First-principles data

Calculations on Sc2Ti2O7 (space group C2/m) with r2SCAN meta-GGA yield an energy separation ΔE to the next valence band of 0.16 eV.

With r2SCAN+D3, we obtain for B20 FeGe (space group P213) an E_form of 0.1 eV/atom.

Calculations on RuOF (space group P42/m) with HSE06 hybrid DFT yield a max. abs. magnetic moment per Ru atom (within atomic spheres) of 0.51 μ_B and a max. abs. magnetic moment per O atom (within atomic spheres) of 0.11 μ_B.

With Stillinger-Weber (force field), we obtain for Cd2ZnS2Te (space group I-4m2) a V/N of 26 Å³/atom.

With HSE06 hybrid DFT, we obtain for Mg2ScPaS6 (space group R3) a computed direct gap Eg^dir of 3.09 eV, a computed SOC-corrected band gap of 2.87 eV and a computed lowest direct bandgap including spin-orbit interaction of 2.91 eV.

With r2SCAN meta-GGA, we obtain for NbNi2Pt2 (space group C2/c) a R(450 nm) of 61 %, a R(550 nm) of 62 %, a R(633 nm) of 62 % and a R(650 nm) of 62 %.

With r2SCAN shifted to the HSE06 gap with spin–orbit coupling, we obtain for Cs2Pb2Cl5F (space group Amm2) a computed absorption threshold measured from the band-gap energy of 0.08 eV, an energy at which direct absorption first reaches 10 per micrometre of 3.41 eV, a direct absorption coefficient at 589 nm of 0.00 per μm and an ideal solar cell efficiency η (thickness L = 0.5 μm, direct absorption) of 16.8 %.

With r2SCAN meta-GGA, we obtain for B2 TiRh (space group Pm-3m) an absorption cross section per particle volume (C_abs/V) for a small sphere immersed in water, 400 to 700 nm of 9.7 μm²/μm³ and an absorption cross section per particle volume (C_abs/V) for a small sphere immersed in water, 700 to 1350 nm of 9.4 μm²/μm³.